DFT results

r²SCANh, of the electrons alone, at long wavelengths gives Rb2TeS4 (C2/m) a Δn of 0.861 and an index of refraction (n) of 2.289.
HSE06 gives GaAl2AsSb2 (Cm) a volume of 26.9 Å³/atom.
r²SCAN+rVV10 with HSE06 band edges predicts that Fm-3m CdF2(111) on Pm-3m KHgF3(100) has a valence band offset Ev(CdF₂) − Ev(KHgF₃) of -2.53 eV and a conduction band offset Ec(CdF₂) − Ec(KHgF₃) of 0.533 eV.
HSE06 predicts that Ba₂SrInO (P4/mmm) has a volume of 31.9 Å³/atom.
PBEsol with ACBN0's U's predicts that CdI2-type ZrSe₂ (after r2SCAN+rVV10 structural relaxation) has a calculated electronic band gap of 0.79 eV. Experiment gives it an optical gap of 1.2 eV (nominal composition, actually Se-deficient, optical measurements).
r²SCAN with independent particles and HSE06's gap, where absorption reaches 1 per μm gives OsSb₂ (Pnnm) (structure relaxed at the r²SCAN level) (remark: by direct transitions alone, 0.62 eV above the indirect gap) a calculated optical (excitonic) gap of 1.44 eV. Experiment gives it a band gap of 0.2 eV.
r²SCAN+SOC gives hole carriers in AgCd₂GaO₄ (I4̄2m) (remark: The undoped crystal's own electrons and holes change the coefficient by 10 μV/K or more up to 10²⁰ per cm³ at 300 K, up to 10²¹ at 600 K and up to 10²¹ at 900 K, and the second set's often at heavier doping and lower temperature too. Those values, of which some even have their sign reversed, hang on the overlap, and on giving electrons and holes the same relaxation time. r2SCAN can close a real gap. HSE06 gives these bands a gap of 1.07 eV) a Seebeck coefficient α for a doping density of 1e+18/cm³ at 600 K of -57 μV K⁻¹, a Seebeck coefficient α for a doping density of 1e+19/cm³ at 600 K of -52 μV K⁻¹, a Seebeck coefficient α for a doping density of 1e+20/cm³ at 600 K of 15 μV K⁻¹ and a Seebeck coefficient α for a doping density of 1e+21/cm³ at 600 K of 186 μV K⁻¹.
HSE06 predicts that Cu₂Ni₃Sn₂ (R3̄m) (lattice parameters set to Au₂Ni₃Sn₂ values) has a calculated electronic band gap of 0.00 eV.
r²SCAN+D3(BJ)-ATM predicts that Sc₄O₄IBr₃ (Cm) (remark: doubtful: the cell and its end members may not have kept one structure) has a mixing energy relative to ScOI and ScOBr in the C2/m structure of 8.574 meV/atom.
r2SCAN gives SrBiO2Cl (Cmcm) a highest infrared-active longitudinal optical mode frequency of 597 cm^-1.
r²SCAN with HSE06 band edges gives TaSi on amorphous ZrO2 (remark: a learned potential made the glass; doubtful) a hole barrier height of 3.85 eV.
r²SCAN+rVV10 with HSE06 band edges predicts that the point defect S(Hg) in HgCd₂S₃ (Cc) (remark: further charges may be stable) has a 0–0 transition energy for hole capture starting from charge state 0 of 0.77 eV and a crossing-point barrier for nonradiative multiphonon hole capture by the center in charge state 0 of 0.02 eV.
r²SCAN+SOC gives mobile electrons in Ba₂Ca₂BiPO (I4mm) (remark: The undoped crystal's own electrons and holes change the coefficient by 10 μV/K or more up to 10¹⁸ per cm³ at 300 K, up to 10¹⁹ at 600 K and up to 10¹⁹ at 900 K, and the second set's often at heavier doping and lower temperature too. Those values hang on the gap, and on giving electrons and holes the same relaxation time. r2SCAN usually makes a gap too narrow. HSE06 gives these bands a gap of 0.37 eV) a Seebeck coefficient α for a doping density of 1e+18/cm³ at 600 K of -63 μV K⁻¹, a Seebeck coefficient α for a doping density of 1e+19/cm³ at 600 K of -200 μV K⁻¹ and a Seebeck coefficient α for a doping density of 1e+20/cm³ at 600 K of -97 μV K⁻¹.
HSE06 predicts that the point defect Alᵢ in monoclinic GaAlO₃ (C2/m) has a (3+/+) CTL above the VBM of 3.81 eV and a (3+/+) CTL below the CBM of 1.38 eV.
r²SCAN+rVV10 predicts that La₆Ge₃SeS₂ (C2/m) (remark: metallic, and in good metals electrons carry most of the heat) has a bulk/shear modulus ratio of 1.77, a longitudinal sound velocity vL of 4.46 km/s, a transverse sound velocity of 2.53 km/s, an average acoustic velocity of 2.81 km/s, a Debye temperature TD of 274 K and a κph,min of 0.56 W m⁻¹ K⁻¹.
r2SCAN gives ordered Pd₃In₁.₅Ga₀.₅ (P2₁/m) a shortest Pd–Ga bond length of 2.51 Å, a shortest Pd–In bond length of 2.66 Å and a NN Pd–Pd separation of 2.79 Å.